Formula  Space group  Theory  Shear modulus [GPa]  Young's modulus [GPa]
Ca$_{3}$SbP  R3c  DFT (r2SCAN)  18  47